Computed values

Calculations on Au [R-3m] with r²SCAN+rVV10 yield a cell volume V (hexagonal axes) of 1587 Å³ and a number of atoms in the cell of 87. Calculations on lanthanum yttrium silicide (La3Y2Si5) [P6_3/mmc] with DFT (r2SCAN) yield a cell volume V (20 atoms) of 562.6 Å³. Calculations on nickel germanide (Ni7Ge) [Fm-3m] with MACE-MPA-0 (machine-learned potential) yield a cell volume V of 356.2 Å³ and a number of formula units Z of 4. With DFT-PBEsol, we obtain for ordered Cd0.5Mg0.5S [P3m1] a cell volume V of 94.76 Å³ and a number of atoms in the cell of 4. Calculations on mercury cadmium rhenium oxide (HgCdRe2O8) [C2/m] with r²SCAN+rVV10 yield a cell volume V (24 atoms) of 437.5 Å³. With DFT-PBEsol, we obtain for Mg2PbH6 [P-31m] a cell volume V (Z = 1) of 111.3 Å³. With r²SCAN0, we obtain for Cu2AlBSe4 [I-4] a cell volume V (16 atoms) of 305.4 Å³. Calculations on potassium yttrium manganese oxide (KYMn2O6) [P-6m2] with DFT-PBE yield a cell volume V of 119.5 Å³ and a number of atoms in the cell of 10. With DFT-PBEsol, we obtain for intermetallic Ca4Pb2Bi [I-42d] a cell volume V (Z = 4) of 878.4 Å³. With r²SCAN+U, we obtain for Lu2Mn6O9 [Cmcm] a cell volume V (68 atoms) of 795.6 Å³. With PET-OMat-S (machine-learned potential), we obtain for YMn2GeSi [I4mm] a cell volume V (10 atoms) of 161.6 Å³. With r²SCAN+rVV10, we obtain for intermetallic RuNiAl2 [Fm-3m] a cell volume V (Z = 4) of 198.5 Å³. Calculations on intermetallic La2PtAu [R-3m] with hybrid DFT (HSE06) yield a cell volume V (hexagonal axes) of 346.4 Å³, a number of formula units Z of 3 and a volume per atom of 28.87 Å³. Calculations on intermetallic TaRu [C2/c] with PET-MAD-S 1.6 (machine-learned potential) yield a cell volume V (Z = 4) of 127.1 Å³. Calculations on Hf4O2AsTe [P-6m2] with r²SCAN+D3(BJ) yield a cell volume V (Z = 1) of 130.0 Å³. Calculations on calcium lanthanum rhodium germanide (CaLaRh2Ge2) [P4/nmm] with DFT (r2SCAN) yield a cell volume V (12 atoms) of 251.6 Å³. With mBEEF, we obtain for scandium gallium aluminum nitride (ScGaAl2N4) [P3m1] a cell volume V of 92.76 Å³, a number of formula units Z of 1 and a volume per atom of 11.60 Å³. Calculations on sodium lithium indium oxide (Na4LiInO4) [C2] with DFT (r2SCAN) yield a cell volume V of 287.1 Å³ and a number of atoms in the cell of 20. Calculations on Ru2PtNiAl4 [Pmm2] with mBEEF yield a cell volume V (Z = 1) of 103.3 Å³ and a volume per atom of 12.91 Å³. Calculations on strontium calcium fluoride (SrCaF4) [Cmc2_1] with DFT (r2SCAN) yield a cell volume V of 386.9 Å³ and a number of formula units Z of 4. With DFT (r2SCAN), we obtain for cadmium mercury selenide (CdHg3Se4) [I-42m] a cell volume V of 470.0 Å³ and a number of formula units Z of 2. With r²SCAN+rVV10, we obtain for AgHgBr4 [C2/m] a cell volume V (Z = 2) of 341.9 Å³ and a volume per atom of 28.49 Å³. With PET-OMAD-S (machine-learned potential), we obtain for Ta3Ir2PdGaIn2 [Amm2] a cell volume V (Z = 2) of 295.5 Å³. Calculations on MgS [P4/nmm] with rev-vdW-DF2 yield a cell volume V (Z = 2) of 81.70 Å³ and a volume per atom of 20.42 Å³.